Computed values

At the r²SCAN level, orthorhombic tantalum cobalt carbide (Ta<sub>4</sub>CoC<sub>2</sub>) (Cmcm) shows a log moment slope with log volume of 3.64 and a hydrostatic bulk modulus of 268 GPa.
At the r²SCAN level, Hf2FeB2 (Cmmm) shows a log moment slope with log volume of 5.22 and a hydrostatic bulk modulus of 176 GPa.
At the r2SCAN+rVV10 level, Ag(O2)F (P21) shows a log moment slope with log volume of 1.34 and a hydrostatic bulk modulus of 32.2 GPa.
According to r²SCAN, orthorhombic Nb-Mn-Fe compound Nb<sub>4</sub>Mn<sub>3</sub>Fe (Pmmm) has a log moment slope with log volume of 2.16 and a hydrostatic bulk modulus of 219 GPa.
According to r²SCAN, tetragonal Hf-Fe-Rh compound Hf<sub>3</sub>Fe<sub>2</sub>Rh (P4/mmm) has a log moment slope with log volume of 2.76 and a hydrostatic bulk modulus of 166 GPa.
According to r²SCAN, V12Au3Al (Pmmm) has a log moment slope with log volume of 4.36 and a hydrostatic bulk modulus of 148 GPa.
At the r²SCAN level, rhombohedral Lu-Co compound LuCo<sub>3</sub> (R-3m) shows a log moment slope with log volume of 0.83 and a hydrostatic bulk modulus of 135 GPa.
At the r2SCAN+rVV10 level, monoclinic CrS<sub>5</sub>SeTa<sub>2</sub> (Cm) shows a log moment slope with log volume of 0.58 and a hydrostatic bulk modulus of 34.5 GPa.
At the r²SCAN level, tetragonal strontium rhodium antimonide (SrRh<sub>2</sub>Sb<sub>2</sub>) (P4/nmm) shows a log moment slope with log volume of 1.69 and a hydrostatic bulk modulus of 102 GPa.
At the r²SCAN level, tetragonal Sc-V-Ru compound ScV<sub>3</sub>Ru<sub>4</sub> (P4/mmm) shows a log moment slope with log volume of 4.88 and a hydrostatic bulk modulus of 212 GPa.
According to r²SCAN, V3MnRu2 (P4/mmm) has a log moment slope with log volume of 3.72 and a hydrostatic bulk modulus of 169 GPa.
At the r²SCAN level, tetragonal zirconium manganese germanide (ZrMnGe) (P4/nmm) shows a log moment slope with log volume of 0.67 and a hydrostatic bulk modulus of 119 GPa.
At the r²SCAN level, tetragonal lanthanum chromium phosphide (LaCr<sub>2</sub>P<sub>2</sub>) (I4/mmm) shows a log moment slope with log volume of 1.02 and a hydrostatic bulk modulus of 84.2 GPa.
At the r²SCAN level, VRhPd (I4mm) shows a log moment slope with log volume of 3.56 and a hydrostatic bulk modulus of 199 GPa.
At the r²SCAN level, hexagonal chromium aluminum carbide (Cr<sub>3</sub>AlC<sub>2</sub>) (P6<sub>3</sub>/mmc) shows a log moment slope with log volume of 1.58 and a hydrostatic bulk modulus of 152 GPa.
At the r²SCAN level, orthorhombic Fe-Pd-Pt compound Fe<sub>2</sub>PdPt<sub>3</sub> (Fddd) shows a log moment slope with log volume of 0.28 and a hydrostatic bulk modulus of 217 GPa.